First-principles data

[DFT-r2SCAN] CaPd2SnSb (calcium palladium tin antimonide) (P4/nmm, #129): NN Pd–Sb separation = 2.59 angstrom, NN Pd–Sn separation = 2.69 angstrom, NN Ca–Sb separation = 3.38 angstrom
[DFT-r2SCAN] Fe2Pt3Au (P4/mmm): volume-normalized absorption cross section of a small nanosphere in water (400–700 nm) = 13 μm²/μm³, volume-normalized absorption cross section of a small nanosphere in water (700–1350 nm) = 4.7 μm²/μm³
[r2SCAN+U] monoclinic Li2Co(SO4)2, T = 300 K: median phonon MFP for thermal transport = 14 nm, median velocity of the phonons responsible for heat conduction = 2.9 km/s, τ_median of heat-conducting phonons = 4.4 ps
[DFT-r2SCAN] NiRuPt6 intermetallic (C2/m, #12): number of electrons in occupied 3d states per Ni atom = 8.7, E_F-referenced center of mass of the occupied Ni 3d partial DOS = -2.12 eV, number of electrons in occupied 4d states per Ru atom = 7.1, E_F-referenced center of mass of the occupied Ru 4d partial DOS = -2.99 eV, number of electrons in occupied 5d states per Pt atom = 8.9, E_F-referenced center of mass of the occupied Pt 5d partial DOS = -3.60 eV
[DFT-PBEsol] ScFeAl2 intermetallic (Cmcm, #63), AFM, alternating (100) planes: crystallographic density D_x = 4.106 g/cm³, mean NN distance = 2.495 angstrom
[r2SCAN+rVV10] C4H32N2O20P4Zn (P-1, #2): electron DOS mass m_de = 0.74 mₑ, effective DOS N_c (T = 300 K) = 1.6e+19 cm⁻³, energy separation to the next conduction band = 0.92 eV, hole effective mass = 22 mₑ, hole density-of-states effective mass = 11 mₑ, effective density of states at the valence band edge at 300 K = 9.1e+20 cm⁻³
[r2SCAN+rVV10] Ca5Sb2P (Pnma, #62): electron population outside the atomic regions per formula unit = 0.32
[r2SCAN+U] RbNpSbO6 (Imma, #74): main component V_zz of the EFG tensor at Rb = -1.19 ×10²¹ V/m², η_Q(Rb) = 0.37, unsigned quadrupole coupling constant (QCC) of Rb = 3.83 MHz, highest ν_NQR(Rb) = 1.96 MHz, main component V_zz of the EFG tensor at Sb = -5.76 ×10²¹ V/m², η_Q(Sb) = 0.05
[r2SCAN+U] MnIn2O5 (manganese indium oxide) (Pnma, #62): elastic stiffness constant C44 = 84.9 GPa, elastic stiffness constant C55 = 87.7 GPa, elastic stiffness constant C66 = 90.7 GPa
[DFT-r2SCAN] ZrxY1−xIrSi (x = 0.25) (Pnma, #62), random solid solution: mixing enthalpy ΔH_mix = 17.6 meV per atom, interaction parameter Ω = 0.282 eV per shared site, crystallographic density D_x = 9.84 g/cm³, V/V_Vegard − 1 = -0.1 %
[r2SCAN+rVV10] Rh3PdIn4 intermetallic (Im-3m, #229): ΔH_f = -0.53 eV atom⁻¹
[rVV10] SrRuAs (strontium ruthenium arsenide) (P4/nmm, #129): elastic stiffness coefficient c33 = 27.51 GPa, elastic stiffness coefficient c44 = 19.30 GPa, Poisson's ratio ν_H in the Hill approximation = 0.190, polycrystalline longitudinal elastic wave velocity v_l = 3.451 km/s, aggregate shear-wave velocity V_S = 2.134 km/s, Debye temperature from elastic constants = 238.2 K
[DFT-r2SCAN] La2GeWO8 (I-4): powder d_eff = 2.65 pm/V, d_max for E(2ω) ∥ E(ω) = 3.62 pm/V, Miller's ratio = 0.085 pm/V
[DFT-HSE06] Al2PAsO8 (Cmmm, #65), [001]–[100] shear strain: +3.6%: frequency of the lowest Γ-point optical mode (negative values denote imaginary frequencies) = 192.5 1/cm
[DFT-HSE06] ZnBe2Se3 (Cc), Li on Be's site, site 4a at 0.0 0.25 0.5: trap level E_t − E_v (0/1-) = 0.10 eV, trap depth E_c − E_t (0/1-) = 3.43 eV
[MS1] C12H14Ru (P212121, #19): computed band-gap energy = 3.41 eV